r2SCAN gives Co6Ga5Ge3 (space group R3m, rhombohedral) a cell volume (hexagonal axes) of 534.2 Å³ and a number of formula units Z of 3. LDA gives SnGeSb4S3Te5 (space group Pm) a cell volume of 385.2 Å³ and a number of formula units Z of 1. PET-OMAD-S (machine-learned potential) gives Cs3Br2Cl (space group Cmcm) a cell volume of 1064 Å³ and a number of atoms in the cell of 24. PBEsol gives Mg3STe2 (space group Imm2, orthorhombic) a cell volume (Z = 2) of 351.3 Å³ and a volume per atom of 29.27 Å³.